- Co2WSi2 (space group I4/mmm): PBEsol+DMFT electronic specific heat coefficient 9.970 mJ/(mol K²)
- Nb<sub>2</sub>MoMn (space group No. 51): r2SCAN energy above hull (E<sub>hull</sub>) 67 meV per atom, E<sub>coh</sub> 5.45 eV atom⁻¹, DOS at E<sub>F</sub> 0.58 per eV per atom, unrenormalized Sommerfeld coefficient γ<sub>0</sub> 5.48 mJ/(mol K²), density 8.71 g/cc
- HfZrSi2 (space group Pmc21): r2SCAN energy above hull (E<sub>hull</sub>) 2 meV per atom, E<sub>coh</sub> 6.26 eV atom⁻¹, DOS at E<sub>F</sub> 0.21 per eV per atom, unrenormalized Sommerfeld coefficient γ<sub>0</sub> 1.92 mJ/(mol K²), density 7.82 g/cc, formation enthalpy with spin-orbit coupling -0.918 eV atom⁻¹
- KNaCdO<sub>2</sub> (space group No. 15): r2SCAN S<sub>vib</sub> at 50 K 18.5 J/(mol K), S<sub>vib</sub> at 100 K 52.5 J/(mol K), S<sub>vib</sub> at 200 K 110.0 J/(mol K), S<sub>vib</sub> at 298 K 152.5 J/(mol K), S<sub>vib</sub> at 600 K 234.0 J/(mol K), S<sub>vib</sub> at 1000 K 296.5 J/(mol K)
- LaCo<sub>4</sub>Si (space group No. 65): PBEsol+DMFT electronic specific heat coefficient 62.76 mJ/(mol K²)
- Sr2PdCu (space group P21/m): r2SCAN energy above hull (E<sub>hull</sub>) 8 meV per atom, E<sub>coh</sub> 3.25 eV atom⁻¹, DOS at E<sub>F</sub> 0.45 per eV per atom, unrenormalized Sommerfeld coefficient γ<sub>0</sub> 4.24 mJ/(mol K²), density 5.17 g/cc
- CaNi<sub>2</sub>Si (space group No. 166): r2SCAN energy above hull (E<sub>hull</sub>) 9 meV per atom, E<sub>coh</sub> 4.55 eV atom⁻¹, DOS at E<sub>F</sub> 0.51 per eV per atom, unrenormalized Sommerfeld coefficient γ<sub>0</sub> 4.80 mJ/(mol K²), density 4.58 g/cc
- MgZnTe<sub>2</sub> (space group No. 31): r²SCAN+rVV10, harmonic r²SCAN maximum phonon frequency ω<sub>max</sub> 286 cm⁻¹, S<sub>vib</sub>(298 K, r2SCAN) 157.6 J/(mol K), softest unstable phonon frequency calculated with the r2SCAN functional (negative, or 0 if there is none) 0 cm⁻¹, r2SCAN+vdW rms vibrational amplitude of Zn per Cartesian direction at 0 K 0.05105 Å, average vibrational frequency of Zn (r2SCAN) 134 cm⁻¹, mean force constant of Zn (r2SCAN) 81 N/m
- Ba<sub>2</sub>RuOsO<sub>6</sub> (space group No. 166): r2SCAN energy above hull (E<sub>hull</sub>) 7 meV per atom, E<sub>coh</sub> 5.57 eV atom⁻¹, DOS at E<sub>F</sub> 0.25 per eV per atom, unrenormalized Sommerfeld coefficient γ<sub>0</sub> 6.0 mJ/(mol K²), density 8.04 g/cc, formation enthalpy with spin-orbit coupling -2.018 eV atom⁻¹
- monoclinic TlCuMnS3 (space group P2_1/m, no. 11): r2SCAN energy above hull (E<sub>hull</sub>) 38 meV per atom, E<sub>coh</sub> 3.59 eV atom⁻¹, DOS at E<sub>F</sub> 0.32 per eV per atom, unrenormalized Sommerfeld coefficient γ<sub>0</sub> 4.44 mJ/(mol K²), density 5.69 g/cc, formation enthalpy with spin-orbit coupling -0.555 eV atom⁻¹
- Li<sub>3</sub>ScCd<sub>4</sub> (space group No. 123): r2SCAN energy above hull (E<sub>hull</sub>) 21 meV per atom, E<sub>coh</sub> 1.89 eV atom⁻¹, DOS at E<sub>F</sub> 0.46 per eV per atom, unrenormalized Sommerfeld coefficient γ<sub>0</sub> 8.72 mJ/(mol K²), density 5.68 g/cc
- Sr<sub>4</sub>Pt<sub>2</sub>Ga<sub>3</sub> (space group No. 12): r2SCAN energy above hull (E<sub>hull</sub>) 89 meV per atom, E<sub>coh</sub> 3.67 eV atom⁻¹, DOS at E<sub>F</sub> 0.38 per eV per atom, unrenormalized Sommerfeld coefficient γ<sub>0</sub> 8.10 mJ/(mol K²), density 6.47 g/cc, formation enthalpy with spin-orbit coupling -0.652 eV atom⁻¹
- Zr<sub>8</sub>V (space group No. 139), -3% (001) biaxial strain: PBEsol+DMFT electronic specific heat coefficient 53.271 mJ/(mol K²)
- AgZn<sub>4</sub>Al<sub>2</sub> (space group No. 166): r2SCAN energy above hull (E<sub>hull</sub>) 121 meV per atom, E<sub>coh</sub> 2.18 eV atom⁻¹, DOS at E<sub>F</sub> 0.30 per eV per atom, unrenormalized Sommerfeld coefficient γ<sub>0</sub> 4.90 mJ/(mol K²), density 6.30 g/cc
- Ru<sub>3</sub>RhAl<sub>4</sub> (space group No. 139): r2SCAN energy above hull (E<sub>hull</sub>) 3 meV per atom, E<sub>coh</sub> 5.69 eV atom⁻¹, DOS at E<sub>F</sub> 0.54 per eV per atom, unrenormalized Sommerfeld coefficient γ<sub>0</sub> 10.24 mJ/(mol K²), density 8.07 g/cc
- BaIn<sub>4</sub>F<sub>12</sub> (space group No. 229): r2SCAN energy above hull (E<sub>hull</sub>) 141 meV per atom, E<sub>coh</sub> 4.13 eV atom⁻¹, DOS at E<sub>F</sub> 0.11 per eV per atom, unrenormalized Sommerfeld coefficient γ<sub>0</sub> 4.2 mJ/(mol K²), density 4.25 g/cc
- α-PbO2-type germanium oxide (GeO2): r2SCAN S<sub>vib</sub> at 50 K 0.9 J/(mol K), S<sub>vib</sub> at 100 K 5.7 J/(mol K), S<sub>vib</sub> at 200 K 21.9 J/(mol K), S<sub>vib</sub> at 298 K 39.3 J/(mol K), S<sub>vib</sub> at 600 K 81.0 J/(mol K), S<sub>vib</sub> at 1000 K 116.4 J/(mol K) [experiment: GeO2 (tetragonal, P42/mnm): standard entropy 9.5 cal/(mol K) (298 K)]
- Ti<sub>2</sub>CuAg (space group No. 99): r2SCAN energy above hull (E<sub>hull</sub>) 29 meV per atom, E<sub>coh</sub> 4.10 eV atom⁻¹, DOS at E<sub>F</sub> 0.58 per eV per atom, unrenormalized Sommerfeld coefficient γ<sub>0</sub> 5.44 mJ/(mol K²), density 7.17 g/cc
- ZrMoCrN3 (space group Imm2): PBEsol+DMFT electronic specific heat coefficient 12.072 mJ/(mol K²)
- NiAgCu<sub>2</sub> (space group No. 160): PBEsol+DMFT electronic specific heat coefficient 9.388 mJ/(mol K²)
- Na4MnPu3Se8 (space group R-3m): r²SCAN+rVV10 energy above hull (E<sub>hull</sub>) 5 meV per atom, E<sub>coh</sub> 4.12 eV atom⁻¹, DOS at E<sub>F</sub> 0.55 per eV per atom, unrenormalized Sommerfeld coefficient γ<sub>0</sub> 20.6 mJ/(mol K²), density 6.24 g/cc, formation enthalpy with spin-orbit coupling -1.562 eV atom⁻¹
- La<sub>3</sub>ZnIn<sub>2</sub> (space group No. 164): r2SCAN energy above hull (E<sub>hull</sub>) 30 meV per atom, E<sub>coh</sub> 3.54 eV atom⁻¹, DOS at E<sub>F</sub> 0.89 per eV per atom, unrenormalized Sommerfeld coefficient γ<sub>0</sub> 12.54 mJ/(mol K²), density 6.60 g/cc
- TaNbB (space group No. 63): r2SCAN energy above hull (E<sub>hull</sub>) 34 meV per atom, E<sub>coh</sub> 7.44 eV atom⁻¹, DOS at E<sub>F</sub> 0.50 per eV per atom, unrenormalized Sommerfeld coefficient γ<sub>0</sub> 3.54 mJ/(mol K²), density 11.52 g/cc, formation enthalpy with spin-orbit coupling -0.579 eV atom⁻¹
- Y<sub>2</sub>ZrIr<sub>2</sub> (space group No. 71): r2SCAN energy above hull (E<sub>hull</sub>) 48 meV per atom, E<sub>coh</sub> 6.46 eV atom⁻¹, DOS at E<sub>F</sub> 0.73 per eV per atom, unrenormalized Sommerfeld coefficient γ<sub>0</sub> 8.55 mJ/(mol K²), density 9.77 g/cc, formation enthalpy with spin-orbit coupling -0.813 eV atom⁻¹
- Zr<sub>2</sub>AlN (space group No. 166): PBEsol lowest zone-centre optic mode frequency (negative when imaginary) 143.0 cm⁻¹, linear CTE α<sub>avg</sub> (300 K) 7.417 ppm/K, heat-capacity-weighted average of the mode Grüneisen parameters at 300 K 1.474, C<sub>p</sub> at 300 K 86.76 J/(mol K), S(298.15 K) 95.76 J/(mol K)
- CaMoO<sub>3</sub> (space group No. 14): r²SCAN+U heat capacity C<sub>v</sub> at 50 K 10.5 J/(mol K), heat capacity C<sub>v</sub> at 100 K 39.0 J/(mol K), heat capacity C<sub>v</sub> at 200 K 79.0 J/(mol K), heat capacity C<sub>v</sub> at 298 K 98.0 J/(mol K), heat capacity C<sub>v</sub> at 600 K 116.5 J/(mol K), heat capacity C<sub>v</sub> at 1000 K 121.5 J/(mol K)
- CuGaAl2 (space group P4/mmm): r2SCAN energy above hull (E<sub>hull</sub>) 107 meV per atom, E<sub>coh</sub> 3.53 eV atom⁻¹, DOS at E<sub>F</sub> 0.28 per eV per atom, unrenormalized Sommerfeld coefficient γ<sub>0</sub> 2.64 mJ/(mol K²), density 5.23 g/cc
- Mg3Co2Ga7 (space group C2/c): r2SCAN energy above hull (E<sub>hull</sub>) 0.0 meV per atom, E<sub>coh</sub> 3.08 eV atom⁻¹, DOS at E<sub>F</sub> 0.39 per eV per atom, unrenormalized Sommerfeld coefficient γ<sub>0</sub> 11.0 mJ/(mol K²), density 5.79 g/cc
- amorphous Hf48Al40Zr12 oxide: r²SCAN+rVV10 (remark: a learned potential made the glass) vibrational entropy S<sub>vib</sub> at 300 K 2.09 k_B per atom, ZPVE 76.0 meV per atom
- NbCo<sub>2</sub>B<sub>2</sub> (space group No. 11): r2SCAN energy above hull (E<sub>hull</sub>) 69 meV per atom, E<sub>coh</sub> 6.08 eV atom⁻¹, DOS at E<sub>F</sub> 0.44 per eV per atom, unrenormalized Sommerfeld coefficient γ<sub>0</sub> 5.15 mJ/(mol K²), density 8.00 g/cc
- Cr<sub>4</sub>Ni<sub>15</sub>Zn (space group No. 123): r2SCAN energy above hull (E<sub>hull</sub>) 16 meV per atom, E<sub>coh</sub> 4.27 eV atom⁻¹, DOS at E<sub>F</sub> 1.00 per eV per atom, unrenormalized Sommerfeld coefficient γ<sub>0</sub> 47.0 mJ/(mol K²), density 8.73 g/cc
- TiPdAs (space group No. 189): r2SCAN energy above hull (E<sub>hull</sub>) 36 meV per atom, E<sub>coh</sub> 4.67 eV atom⁻¹, DOS at E<sub>F</sub> 0.13 per eV per atom, unrenormalized Sommerfeld coefficient γ<sub>0</sub> 0.90 mJ/(mol K²), density 8.02 g/cc